WMn2Pt9 (P4/mmm) by DFT (r2SCAN) → energy above the convex hull 6 meV/atom, cohesive energy 5.90 eV atom⁻¹, density of states at the Fermi level 0.54 per eV per atom, bare Sommerfeld coefficient 15.2 mJ/(mol K²), ρ_calc 18.76 g/cm3, ΔEf with SOC -0.416 eV atom⁻¹
ErNiAl4 (Cmcm) by DFT (r2SCAN) → energy above the convex hull 0.0 meV/atom, density of states at the Fermi level 0.31 per eV per atom, bare Sommerfeld coefficient 4.44 mJ/(mol K²), ρ_calc 5.51 g/cm3
MgMn2RuC (P4/mmm) by DFT (r2SCAN) → energy above the convex hull 0.0 meV/atom, cohesive energy 4.53 eV atom⁻¹, density of states at the Fermi level 0.31 per eV per atom, bare Sommerfeld coefficient 3.70 mJ/(mol K²), ρ_calc 6.24 g/cm3
Ni4Sn (R-3m) by PBEsol+DMFT → linear specific heat coefficient γ 80.50 mJ/(mol K²)
LaPdPtGa2 (P4/nmm) by DFT (r2SCAN) → energy above the convex hull 0.0 meV/atom, cohesive energy 4.88 eV atom⁻¹, density of states at the Fermi level 0.60 per eV per atom, bare Sommerfeld coefficient 7.10 mJ/(mol K²), ρ_calc 9.84 g/cm3, ΔEf with SOC -0.998 eV atom⁻¹
Pd5Bi2 with copper occupying 8 out of 20 palladium sites by DFT (r2SCAN) (remark: it fails the test of stability) → volume change relative to the constituent elements -12.79 %, enthalpy of formation -0.1212 eV/atom, E(compound) − E(competing phases) 0.1040 eV/atom
hcp elemental iron (Fe) (P63/mmc) by PBEsol, harmonic, at constant volume (remark: relaxed again to a c axis 13% shorter than its try's) → vibrational heat capacity at 298 K from PBEsol harmonic phonon calculations 21.8 J/(mol K) [lab value: Fe (bcc, Im-3m): heat capacity 25.5 J/(mol K) (273 to 373 K)]
TiVAs (Pnma) by DFT (r2SCAN) → energy above the convex hull 0.0 meV/atom, cohesive energy 4.95 eV atom⁻¹, density of states at the Fermi level 0.46 per eV per atom, bare Sommerfeld coefficient 3.24 mJ/(mol K²), ρ_calc 6.55 g/cm3